First-principles data

Formula, Space group, Method, Correction by AFQMC to the cohesive energy [eV per atom]
K2Mg2TeO6, C2/m, AFQMC on cohesion (against r2SCAN), -0.04
K3AlF6, Fm-3m, AFQMC on cohesion (against r2SCAN), 0.02
Ba2OTe, P4/nmm, AFQMC on cohesion (against r2SCAN), -0.12
β-GaO(OH), Pmn21, AFQMC on cohesion (against r2SCAN+rVV10), -0.09